Simulation summary

antifluorite lithia, substitutional Zn on the Li site
functional: r²SCAN with HSE06 band edges
unpaired electrons (charge +1): 0.00
unpaired electrons (charge 0): 1
unpaired electrons (charge -1): 0.00

Hg5CdS4Te2 (#156), +1% [11-20] uniaxial strain
functional: r2SCAN
mean transverse strain: -0.382 %

Ni4CsP3 (#123)
functional: r2SCAN
shear modulus: 38 GPa
Young's modulus: 98 GPa

IrMg16As7N24 (#6)
functional: r²SCANh
net moment: 0.00 μB/atom

Al3Ca2Ge (#166)
functional: r2SCAN
bulk modulus: 62 GPa

strontium metaborate (#60), substitutional Ge on the B site
functional: r²SCAN with HSE06 band edges
remark: further charges may be stable
transition level above valence band (+1/-1): 3.21 eV
transition level below conduction band (+1/-1): 3.62 eV

CaPtIn3 (I4mm)
functional: r2SCAN
volume: 24.5 Å³/atom

Mo5Ge3 (#140), +1.5% [001] uniaxial strain
functional: PET-OMAD-S (machine-learned potential)
energy relative to the unstrained cell: 3.013 meV/atom
uniaxial stress, positive in tension: 4.287 GPa

SnScF7 (#4)
functional: r2SCAN
elastic constant (C46): 8.6 GPa

IrHf2Ge2 (#127)
functional: PBEsol
volume: 16.9 Å³/atom

copper(II) ferrite (#62)
functional: r²SCAN+U
density: 5.43 g/cm³
experiment: CuFe2O4 (tetragonal spinel, I41/amd): density = 5.35 g/cm³ (X-ray density)

RuZr6O (#2)
functional: r2SCAN
absorption of a small sphere in water (400 to 700 nm): 12 μm²/μm³
absorption of a small sphere in water (700 to 1350 nm): 4.2 μm²/μm³